Computed values

- tetragonal ZrWO₄ [#141]: r2SCAN+U isochoric heat capacity (50 K) 12.6 J/(mol K), isochoric heat capacity (100 K) 39.0 J/(mol K), isochoric heat capacity (200 K) 84.6 J/(mol K), isochoric heat capacity (298 K) 111.0 J/(mol K), isochoric heat capacity (600 K) 138.0 J/(mol K), isochoric heat capacity (1000 K) 145.2 J/(mol K)
- monoclinic Ag₃Au₄In₂ [#12]: r²SCAN energy above hull 30 meV/atom, cohesive energy 3.15 eV/atom, states at Fermi level 0.29 per eV per atom, unenhanced Sommerfeld coefficient 6.21 mJ/(mol K²), density 13.56 g/cm³, formation energy with spin-orbit coupling -0.133 eV/atom
- Rh2Co, (0001) film, about 13 Å thick ({111} on the underlying cubic axes), with Ir for the outermost Rh: PBEsol+DMFT electronic heat capacity coefficient γ 23.319 mJ/(mol K²)
- tetragonal ordered Hf₀.₆Ti₀.₄N [#139], (001) face, 11.0 Å thick: PBEsol+DMFT electronic heat capacity coefficient γ 2.426 mJ/(mol K²)
- Sr2SnC3 [C2/m]: PET-OMat, harmonic, at constant volume, on a structure that the potential relaxed and DFT didn't harmonic heat capacity at 298 K by a learned potential 103.2 J/(mol K)
- tetragonal Mg₂CuGaTe₄ [#121]: PET-OMAD-S (machine-learned potential) lowest optical phonon at the zone centre (negative if imaginary) 49.26 cm⁻¹, mean linear thermal expansion coefficient at 300 K 7.225 10⁻⁶/K, mean Grüneisen parameter at 300 K 0.702, heat capacity at constant pressure at 300 K 190.72 J/(mol K), entropy at 298.15 K 322.40 J/(mol K)
- rhombohedral Tl₃UNp₃S₈ [#166]: r2SCAN+rVV10 energy above hull 51 meV/atom, cohesive energy 5.03 eV/atom, states at Fermi level 0.22 per eV per atom, unenhanced Sommerfeld coefficient 7.8 mJ/(mol K²), density 7.06 g/cm³, formation energy with spin-orbit coupling -1.450 eV/atom
- hexagonal K₂Mo₃As₃ [#187]: r2SCAN+rVV10 energy above hull 0.0 meV/atom, cohesive energy 4.05 eV/atom, states at Fermi level 0.35 per eV per atom, unenhanced Sommerfeld coefficient 6.64 mJ/(mol K²), density 5.04 g/cm³
- Heusler ZrCu₂In, P = 6 GPa: PET-OMAD-S (machine-learned potential) lowest optical phonon at the zone centre (negative if imaginary) 145.6 cm⁻¹, mean linear thermal expansion coefficient at 300 K 11.82 10⁻⁶/K, mean Grüneisen parameter at 300 K 2.023, heat capacity at constant pressure at 300 K 97.24 J/(mol K), entropy at 298.15 K 141.92 J/(mol K)
- hexagonal SrNiZn [#187]: r²SCAN energy above hull 76 meV/atom, cohesive energy 2.76 eV/atom, states at Fermi level 0.48 per eV per atom, unenhanced Sommerfeld coefficient 3.39 mJ/(mol K²), density 5.27 g/cm³
- tetragonal Mg₂YCo₂ [#139]: PBEsol+DMFT electronic heat capacity coefficient γ 54.35 mJ/(mol K²)
- monoclinic Mg₅In₂Ga₅ [#12]: r²SCAN energy above hull 94 meV/atom, cohesive energy 2.36 eV/atom, states at Fermi level 0.34 per eV per atom, unenhanced Sommerfeld coefficient 9.7 mJ/(mol K²), density 4.82 g/cm³
- trigonal AgIrAsO₆ [#163]: r²SCAN energy above hull 47 meV/atom, cohesive energy 4.15 eV/atom, states at Fermi level 0.33 per eV per atom, unenhanced Sommerfeld coefficient 7.11 mJ/(mol K²), density 7.39 g/cm³, formation energy with spin-orbit coupling -0.838 eV/atom
- Ti6Ta2Mo [P-3]: r²SCAN energy above hull 78 meV/atom, cohesive energy 5.49 eV/atom, states at Fermi level 0.96 per eV per atom, unenhanced Sommerfeld coefficient 20.43 mJ/(mol K²), density 8.02 g/cm³, formation energy with spin-orbit coupling 0.024 eV/atom
- tetragonal IrCo [#141], (001) face, 9.3 Å thick: PBEsol+DMFT electronic heat capacity coefficient γ 13.218 mJ/(mol K²)
- tetragonal Ni₂CoAl₄ [#123]: PBEsol+DMFT electronic heat capacity coefficient γ 15.456 mJ/(mol K²)
- LaNiRh2B [P4/mmm]: r²SCAN energy above hull 21 meV/atom, cohesive energy 5.75 eV/atom, states at Fermi level 0.13 per eV per atom, unenhanced Sommerfeld coefficient 1.60 mJ/(mol K²), density 9.28 g/cm³
- Ta3Cr [P4/mmm]: PBEsol+DMFT electronic heat capacity coefficient γ 14.760 mJ/(mol K²)
- monoclinic Na₂ZnO₂ [#14]: r²SCAN vibrational entropy (50 K) 7.5 J/(mol K), vibrational entropy (100 K) 31.5 J/(mol K), vibrational entropy (200 K) 82.5 J/(mol K), vibrational entropy (298 K) 122.5 J/(mol K), vibrational entropy (600 K) 202.5 J/(mol K), vibrational entropy (1000 K) 264.5 J/(mol K)
- CsNaMnSe3 [P21/m]: r2SCAN+rVV10 energy above hull 94 meV/atom, cohesive energy 3.24 eV/atom, states at Fermi level 0.30 per eV per atom, unenhanced Sommerfeld coefficient 4.20 mJ/(mol K²), density 4.34 g/cm³
- Y2MgGeC [P4/mmm]: r²SCAN energy above hull 55 meV/atom, cohesive energy 4.88 eV/atom, states at Fermi level 0.08 per eV per atom, unenhanced Sommerfeld coefficient 1.00 mJ/(mol K²), density 4.71 g/cm³
- Ti2SbTe2 [R-3m]: r2SCAN+rVV10 energy above hull 75 meV/atom, cohesive energy 4.20 eV/atom, states at Fermi level 0.61 per eV per atom, unenhanced Sommerfeld coefficient 7.20 mJ/(mol K²), density 6.22 g/cm³, formation energy with spin-orbit coupling -0.671 eV/atom
- Ti3VC4 [Cmmm]: r2SCAN, harmonic, at constant volume harmonic heat capacity at 298 K by r2SCAN 136.8 J/(mol K)
- orthorhombic Zr₂Te [#62]: r²SCAN vibrational entropy (50 K) 10.2 J/(mol K), vibrational entropy (100 K) 36.6 J/(mol K), vibrational entropy (200 K) 78.9 J/(mol K), vibrational entropy (298 K) 106.8 J/(mol K), vibrational entropy (600 K) 157.8 J/(mol K), vibrational entropy (1000 K) 195.9 J/(mol K)